DFT results

Formula  Symmetry  Theory  Total magnetic moment per formula unit [μB]
Fe2NiS6Sn  P-3m1  DFT-r2SCAN  0.00
Bi2SnTe4  R-3m  optB86b-vdW  0.00